Within r2SCAN+rVV10, Cu<sub>3</sub>ScO<sub>3</sub> in #20 is found to have a volume of the unit cell of 1360 Å³ and a number of atoms in the cell of 112.

titanium tetrafluoride (TiF<sub>4</sub>) in #14 was studied in r2SCAN+rVV10, where its unit cell volume equals 245.6 Å³ and its number of atoms in the cell equals 20.

Within SevenNet-l3i5 (machine-learned potential), zirconium(IV) sulfide (ZrS<sub>2</sub>) in #225 is found to have a volume of the unit cell of 250.3 Å³ and a number of atoms in the cell of 12.

Mo<sub>6</sub>IrCu in #123 was studied in DFT (PBEsol), where its conventional cell volume equals 117.1 Å³, its number of formula units Z equals 1 and its volume per atom equals 14.64 Å³.

Within DFT (PBEsol), CsKCd<sub>2</sub>Cl<sub>4</sub>Br<sub>2</sub> in #139 is found to have a cell volume of 586.5 Å³ and a number of formula units Z of 2.

TiTaNbSi<sub>6</sub> in #3 was studied in r2SCAN meta-GGA, where its conventional cell volume (Z = 1) equals 128.9 Å³.

Pt in Fm-3m was studied in SCAN, where its unit cell volume (4 atoms) equals 59.16 Å³.

Within DFT (PBE), Hf<sub>3</sub>Zr in #187 is found to have a unit-cell volume (4 atoms) of 90.99 Å³.